DFT results

Compound & Space group & Method & Remark & Result \\
\hline
orthorhombic Au$_{2}$GeS$_{4}$Sr & I222, No. 23 & r²SCAN and r²SCAN+rVV10 & signs depend on the cell's orientation & Pockels coefficient (r41) 3.98 pm/V; Pockels coefficient (r52) 1.24 pm/V; Pockels coefficient (r63) 0.81 pm/V \\
tetragonal AgCd$_{2}$GaSe$_{4}$ & I$\bar{4}$2m, No. 121 & r²SCAN and r²SCAN+rVV10 & signs depend on the cell's orientation & Pockels coefficient (r41) 3.87 pm/V; Pockels coefficient (r63) 3.43 pm/V \\
cubic ordered Cd$_{0.25}$Zn$_{0.75}$S & P$\bar{4}$3m, No. 215 & r2SCAN meta-GGA & signs depend on the cell's orientation & Pockels coefficient (r41) -2.18 pm/V \\
In2TeO6 & P321 & r2SCAN meta-GGA & signs depend on the cell's orientation & Pockels coefficient (r41) -0.45 pm/V; Pockels coefficient (r11) 0.14 pm/V \\
cubic BiNa$_{3}$O$_{3}$ & I$\bar{4}$3m, No. 217 & r2SCAN meta-GGA & signs depend on the cell's orientation & Pockels coefficient (r41) 0.17 pm/V \\
La2MgO2Se2 & P-4m2 & r2SCAN meta-GGA & signs depend on the cell's orientation & Pockels coefficient (r51) -0.11 pm/V; Pockels coefficient (r13) 0.06 pm/V \\
monoclinic As$_{3}$Ge$_{2}$PZn$_{2}$ & C2, No. 5 & r2SCAN meta-GGA & signs depend on the cell's orientation & Pockels coefficient (r52) -2.20 pm/V; Pockels coefficient (r22) 0.16 pm/V \\
cubic Ag$_{3}$FO$_{4}$Se & P$\bar{4}$3m, No. 215 & r2SCAN meta-GGA & signs depend on the cell's orientation & Pockels coefficient (r41) 0.57 pm/V \\
tetragonal Mg$_{2}$Se$_{4}$Si & I$\bar{4}$2m, No. 121 & r²SCAN and r²SCAN+rVV10 & signs depend on the cell's orientation & Pockels coefficient (r41) -1.57 pm/V; Pockels coefficient (r63) -1.27 pm/V \\
Ge(BF4)2 & C2 & r²SCAN and r²SCAN+rVV10 & signs depend on the cell's orientation & Pockels coefficient (r61) 6.28 pm/V; Pockels coefficient (r41) -5.80 pm/V; Pockels coefficient (r43) 5.59 pm/V; Pockels coefficient (r63) -2.88 pm/V; Pockels coefficient (r32) 1.95 pm/V; Pockels coefficient (r22) 1.68 pm/V \\